Calculations on Cs2ReBr5Cl (I4mm) with r²SCAN+rVV10 yield a hole eff. mass (ab plane) of 3.4 mₑ and a c-axis hole effective mass of 1.7 mₑ.
Calculations on Pm-3m TiRu(110) on P42/mnm SnO2(110) with r²SCAN+rVV10 yield a shortest film–substrate distance of 2.07 Å and an interface dipole potential of -1.31 eV.
Calculations on Cu2Ga2TeSe3 (C2) (at 300 K) with DFT-r2SCAN yield a 50% quantile of the κL-weighted phonon frequency distribution for a 100 nm grain size of 48 cm-1 and a 90% quantile of the κL-weighted phonon frequency distribution for a 100 nm grain size of 97 cm-1.
With DFT-r2SCAN, we obtain for Ca19Ag8N7 (Fm-3m) a K0 of 48 GPa.
With phonons alone in r²SCAN, at 300 K, we obtain for intermetallic Li3Pd2Ga3 (R3m) an electron MFP at 300 K (r²SCAN, incl. SOC correction if any) of 8.8 nm and a resistivity due to electron-phonon scattering at 300 K of 12.05 μΩ·cm.
With DFT-HSE06, we obtain for silver scandium protactinium sulfide (AgScPaS4) (Imma) a calculated band-gap energy of 1.5 eV.
With r²SCAN+U+rVV10, we obtain for potassium thallium manganese bromide (K3TlMn2Br9) (P-3m1) a Fermi-level DOS including spin-orbit effects of 0.12 per eV per atom.
With DFT-r2SCAN, we obtain for SiO2 (Cmcm) a per-atom electron population of the occupied Si(3p) states of 0.9, a normalized first moment of the occupied Si 3p projected density of states about the VBM of -4.81 eV, a per-atom electron population of the occupied O(2p) states of 5.2 and a normalized first moment of the occupied O 2p projected density of states about the VBM of -2.91 eV.
Calculations on In6TeO12 (R-3) (temperature: 300) with DFT-r2SCAN yield a LTC in the direction of easiest heat flow at 300 K from the phonon Boltzmann equation at the r2SCAN level of 6.12 W/(m·K), a κL (avg., isotopically pure, 300 K, r2SCAN-BTE) of 5.21 W/(m·K), a four-phonon (4ph) share of scattering among the phonons responsible for heat transport at 300 K from the Peierls–Boltzmann equation in r2SCAN of 14.0 %, a phonon mean free path at 50% cumulative lattice thermal conductivity at 300 K (BTE, r2SCAN) of 72.0 nm, a r2SCAN phonon thermal conductivity in the a direction at 300 K from Boltzmann transport theory of 4.75 W/(m·K) and a BTE-calculated b-direction phonon thermal conductivity κph at 300 K in r2SCAN of 4.75 W/(m·K).
With r²SCAN+rVV10 with HSE06 band edges, we obtain for the CaIn2P2(10-12)/Si(100) heterojunction, lattice match 2 a ΔEv (CaIn2P2 relative to Si) of 0.279 eV and a ΔEc (CaIn2P2 relative to Si) of 0.305 eV.
Calculations on manganese fluoride (MnF4) (P2_1/c) (for T = 300 K) with r²SCAN+U+rVV10 yield a median phonon group velocity (heat-carrying modes, minimum-κ direction) of 1.3 km/s and a median lifetime of phonons carrying heat along the worst-conducting direction of 6.4 ps.
With DFT-r2SCAN, we obtain for intermetallic TaCo5 (Cmmm) a mean atomic volume of 12 Å³ per atom.